DFT results

r2SCAN+SOC run on InGa3PSb3 (Amm2) finished: theoretical energy gap between occupied and unoccupied states = 0.107 eV